FeCo4 (C2/m) by r²SCAN => stiffness matrix element C46 46.8 GPa